DFT results

formula	space group	theory	result
Ni4CuAgIn6	P2/m	PBEsol	unit-cell volume (Z = 1) 213.5 Å³; volume per atom 17.79 Å³
Ti2PbBaS6	P4/mmm, no. 123	PBEsol	conventional cell volume (10 atoms) 212.0 Å³
Ti6CN5	R32, no. 155	PET-OMat-S (machine-learned potential)	unit cell volume (hexagonal axes, Z = 3) 359.7 Å³
α-quartz GeO2	P3121	revPBE+D3	volume of the unit cell 122.7 Å³; number of formula units Z 3; volume per atom 13.63 Å³
kyanite (Al2SiO5)	-	r²SCAN+rVV10	conventional cell volume (Z = 4) 291.5 Å³
Co3Ga	Fm-3m	PET-OMat-S (machine-learned potential)	volume of the conventional unit cell 184.7 Å³; number of formula units Z 4
BaLi2GeTeS3	Cm, no. 8	r²SCAN+rVV10	volume of the conventional unit cell 391.8 Å³; number of atoms in the cell 16; volume per atom 24.49 Å³
Te3P4	R-3m	rev-vdW-DF2	conventional cell volume (hexagonal axes, 42 atoms) 951.0 Å³; volume per atom 22.64 Å³
Cu2Ga2SeS3	I4/mmm	r2SCAN	cell volume 263.4 Å³; number of atoms in the cell 16; volume per atom 16.46 Å³
ordered Si0.625Ge0.375	P-43m, no. 215	r²SCAN+rVV10	unit cell volume 167.7 Å³; number of atoms in the cell 8
Sn2Ni2Mg	Cmcm, no. 63	r2SCAN	cell volume V 385.8 Å³; number of atoms in the cell 20
InGa4Sb2As3	R3m	PBEsol	volume of the conventional unit cell (hexagonal axes, 30 atoms) 783.6 Å³; volume per atom 26.12 Å³
Mg3ZnO4	Pm-3m	revPBE+U+D3(BJ)-ATM	unit-cell volume 75.86 Å³; number of formula units Z 1
SiTe2	Ibam, no. 72	PET-OMat-S+D3(BJ) (machine-learned potential)	unit cell volume 391.9 Å³; number of formula units Z 4; volume per atom 32.66 Å³
wurtzite CdS	P6_3mc, no. 186	AM05	conventional cell volume 100.2 Å³; number of atoms in the cell 4
double perovskite OsLa2NaO6	-	PBE	volume of the conventional unit cell 276.4 Å³; number of formula units Z 2